* Ca3AsCl3 in #221: r²SCAN+rVV10 with HSE06 band edges p type limit above valence band 0.49 eV, n type limit below conduction band -0.78 eV